DFT results

| Compound | Space group | Method | Result |
|---|---|---|---|
| BaCaMgSbAs | No. 36 | r²SCAN and r²SCAN+rVV10 | largest linear electro-optic coefficient 2.24 pm/V; maximum electro-optic figure of merit n³r 53.2 pm/V; maximum electro-optic figure of merit n³r/ε (ε along the field) 3.34 pm/V |
| CdGa4As4Se | R3m | r²SCAN | largest linear electro-optic coefficient 3.69 pm/V; maximum electro-optic figure of merit n³r 134 pm/V; maximum electro-optic figure of merit n³r/ε (ε along the field) 10.0 pm/V |
| ordered In$_{0.75}$Ga$_{0.25}$P | No. 215 | r²SCAN | largest linear electro-optic coefficient 2.46 pm/V; maximum electro-optic figure of merit n³r 74.7 pm/V; maximum electro-optic figure of merit n³r/ε (ε along the field) 5.95 pm/V; index of refraction (n) 3.118 |
| NaLiB$_{4}$O$_{7}$ | No. 43 | r²SCAN | largest linear electro-optic coefficient 0.74 pm/V; maximum electro-optic figure of merit n³r 3.05 pm/V; maximum electro-optic figure of merit n³r/ε (ε along the field) 0.51 pm/V |
| LiGa(NH$_{2}$)$_{4}$ | No. 4 | r²SCAN and r²SCAN+rVV10 | largest linear electro-optic coefficient 1.39 pm/V; maximum electro-optic figure of merit n³r 6.14 pm/V; maximum electro-optic figure of merit n³r/ε (ε along the field) 1.36 pm/V |
| Ti$_{2}$FePtSb$_{2}$ | No. 122 | r²SCAN | largest linear electro-optic coefficient 1.72 pm/V; maximum electro-optic figure of merit n³r 147 pm/V; maximum electro-optic figure of merit n³r/ε (ε along the field) 4.34 pm/V |
| LiClO$_{4}$·3H$_{2}$O | No. 186 | r²SCAN and r²SCAN+rVV10 | largest linear electro-optic coefficient 1.76 pm/V; maximum electro-optic figure of merit n³r 5.63 pm/V; maximum electro-optic figure of merit n³r/ε (ε along the field) 0.94 pm/V |
| TaRhSn | F-43m | r²SCAN | largest linear electro-optic coefficient 2.20 pm/V; maximum electro-optic figure of merit n³r 173 pm/V; maximum electro-optic figure of merit n³r/ε (ε along the field) 6.48 pm/V; index of refraction (n) 4.281 |
| ordered In$_{0.5}$Al$_{0.5}$N | No. 33 | r²SCAN | largest linear electro-optic coefficient 1.52 pm/V; maximum electro-optic figure of merit n³r 20.4 pm/V; maximum electro-optic figure of merit n³r/ε (ε along the field) 1.82 pm/V |
| CaCu$_{2}$SiS$_{4}$ | No. 121 | r²SCAN | largest linear electro-optic coefficient 1.94 pm/V; maximum electro-optic figure of merit n³r 29.1 pm/V; maximum electro-optic figure of merit n³r/ε (ε along the field) 3.13 pm/V |
| ordered Mg$_{0.25}$Cd$_{0.25}$Zn$_{0.5}$O | No. 121 | r²SCAN | largest linear electro-optic coefficient 3.62 pm/V; maximum electro-optic figure of merit n³r 31.1 pm/V; maximum electro-optic figure of merit n³r/ε (ε along the field) 3.64 pm/V |
| ordered Ga$_{0.5}$Al$_{0.5}$PO$_{4}$ | No. 5 | r²SCAN | largest linear electro-optic coefficient 0.81 pm/V; maximum electro-optic figure of merit n³r 2.85 pm/V; maximum electro-optic figure of merit n³r/ε (ε along the field) 0.66 pm/V |
| La$_{2}$Zr$_{2}$O$_{7}$ | No. 36 | r²SCAN | largest linear electro-optic coefficient 4.24 pm/V; maximum electro-optic figure of merit n³r 41.0 pm/V; maximum electro-optic figure of merit n³r/ε (ε along the field) 0.73 pm/V |
| Ga$_{7}$BN$_{8}$ | No. 8 | r²SCAN | largest linear electro-optic coefficient 0.74 pm/V; maximum electro-optic figure of merit n³r 9.61 pm/V; maximum electro-optic figure of merit n³r/ε (ε along the field) 0.90 pm/V |
| ordered Ba$_{0.25}$Sr$_{0.75}$ZrO$_{3}$ | No. 6 | r²SCAN | largest linear electro-optic coefficient 1.30 pm/V; maximum electro-optic figure of merit n³r 11.7 pm/V; maximum electro-optic figure of merit n³r/ε (ε along the field) 0.34 pm/V |
| SrAsO$_{3}$ | No. 1 | r²SCAN | largest linear electro-optic coefficient 3.14 pm/V; maximum electro-optic figure of merit n³r 16.3 pm/V; maximum electro-optic figure of merit n³r/ε (ε along the field) 1.93 pm/V |
| KMgP$_{3}$O$_{9}$ | No. 188 | r²SCAN | largest linear electro-optic coefficient 0.19 pm/V; maximum electro-optic figure of merit n³r 0.69 pm/V; maximum electro-optic figure of merit n³r/ε (ε along the field) 0.13 pm/V |
| orthorhombic AgInS$_{2}$ | - | r²SCAN | largest linear electro-optic coefficient 3.60 pm/V; maximum electro-optic figure of merit n³r 60.1 pm/V; maximum electro-optic figure of merit n³r/ε (ε along the field) 6.23 pm/V |
| ordered Mg$_{0.5}$Cd$_{0.5}$S | No. 160 | r²SCAN | largest linear electro-optic coefficient 2.13 pm/V; maximum electro-optic figure of merit n³r 20.6 pm/V; maximum electro-optic figure of merit n³r/ε (ε along the field) 2.74 pm/V |
| Li$_{3}$AlGeO$_{5}$ | No. 33 | r²SCAN | largest linear electro-optic coefficient 1.85 pm/V; maximum electro-optic figure of merit n³r 8.77 pm/V; maximum electro-optic figure of merit n³r/ε (ε along the field) 1.28 pm/V |
| ordered AgGa$_{0.5}$Al$_{0.5}$Se$_{2}$ | No. 82 | r²SCAN and r²SCAN+rVV10 | largest linear electro-optic coefficient 3.58 pm/V; maximum electro-optic figure of merit n³r 64.2 pm/V; maximum electro-optic figure of merit n³r/ε (ε along the field) 6.89 pm/V |
| AlSbO4 | I41md | r²SCAN | largest linear electro-optic coefficient 0.29 pm/V; maximum electro-optic figure of merit n³r 2.01 pm/V; maximum electro-optic figure of merit n³r/ε (ε along the field) 0.23 pm/V |
| SrCaAuSb | No. 216 | r²SCAN and r²SCAN+rVV10 | largest linear electro-optic coefficient 1.28 pm/V; maximum electro-optic figure of merit n³r 144 pm/V; maximum electro-optic figure of merit n³r/ε (ε along the field) 4.03 pm/V; index of refraction (n) 4.818 |
| SrBr$_{2}$·6H$_{2}$O | No. 150 | r²SCAN and r²SCAN+rVV10 | largest linear electro-optic coefficient 1.15 pm/V; maximum electro-optic figure of merit n³r 4.59 pm/V; maximum electro-optic figure of merit n³r/ε (ε along the field) 0.89 pm/V |